Calculated properties

At the r2SCAN+rVV10 level, RhGa15Bi8P8 in C2 shows a unit cell volume of 1583 Å³, a number of atoms in the cell of 64 and a volume per atom of 24.73 Å³. According to r²SCAN, HoPt in Pnma has a unit cell volume (Z = 4) of 172.0 Å³ and a volume per atom of 21.50 Å³. According to GGA-PBEsol, In2AlAs2Sb in P3m1 has a unit cell volume (Z = 1) of 169.8 Å³. At the LDA level, MgHgTe2 in C2/c shows a unit cell volume of 448.2 Å³, a number of formula units Z of 4 and a volume per atom of 28.01 Å³. According to r²SCAN, Rb2PuTa2O7 in I4/mmm has a unit cell volume of 361.0 Å³, a number of formula units Z of 2 and a volume per atom of 15.04 Å³. At the r2SCAN+rVV10 level, PbLa2ZrO6 in R32 shows a unit cell volume (hexagonal axes) of 516.2 Å³ and a number of formula units Z of 3. At the SevenNet-0 (machine-learned potential) level, Ce2U2B3C5 in Pmm2 shows a unit cell volume of 146.4 Å³ and a number of formula units Z of 1. At the r²SCAN level, SrPd2ZnAl in I-4m2 shows a unit cell volume of 199.8 Å³ and a number of formula units Z of 2. At the r2SCAN+rVV10 level, La3GeP in Pmmn shows a unit cell volume of 294.4 Å³ and a number of formula units Z of 2. According to MACE-MPA-0 (machine-learned potential), SrCaTiO4 in I4mm has a unit cell volume of 187.1 Å³ and a number of formula units Z of 2. According to GGA-PBEsol, Pd2LiAg3H4 in Amm2 has a unit cell volume of 212.3 Å³ and a number of atoms in the cell of 20. According to r2SCAN+rVV10, CaDyCuTe3 in P21/m has a unit cell volume (Z = 2) of 346.3 Å³ and a volume per atom of 28.86 Å³. At the GGA-PBE level, La2As in I4/mmm shows a unit cell volume (12 atoms) of 347.4 Å³. At the MACE-MPA-0 (machine-learned potential) level, MgSiN2 in R3m shows a unit cell volume (hexagonal axes, 12 atoms) of 133.0 Å³. At the AM05 level, AlB2-type TiB2 shows a unit cell volume (Z = 1) of 25.18 Å³. At the r²SCAN level, RhGa2 in I4/mcm (remark: doubtful) shows a unit cell volume of 202.3 Å³ and a number of formula units Z of 4.